Calculated properties

compound, symmetry, functional, result
Ag1 F8 Sr2, "Immm, #71", DFT (r2SCAN), √⟨u_a²⟩ of F at 298 K 0.125 Å; rms displacement u_rms of F along [010] at T = 298 K 0.128 Å; u_rms of F along c at 298 K 0.111 Å
Ge2 Pt1, "Pnnm, #58", DFT (r2SCAN), √⟨u_a²⟩ of Pt at 298 K 0.074 Å; rms displacement u_rms of Pt along [010] at T = 298 K 0.069 Å; u_rms of Pt along c at 298 K 0.083 Å; √⟨u_a²⟩ of Ge at 298 K 0.077 Å; rms displacement u_rms of Ge along [010] at T = 298 K 0.077 Å; u_rms of Ge along c at 298 K 0.089 Å
Br4 Cl2 Cs2 Ir1, "I4/mmm, #139", r2SCAN+rVV10, u_rms of Cs along c at 298 K 0.164 Å; rms vibrational amplitude of cesium in a direction perpendicular to c at 298 K 0.173 Å; u_rms of Ir along c at 298 K 0.143 Å; rms vibrational amplitude of iridium in a direction perpendicular to c at 298 K 0.147 Å; u_rms of Br along c at 298 K 0.174 Å; rms vibrational amplitude of bromine in a direction perpendicular to c at 298 K 0.158 Å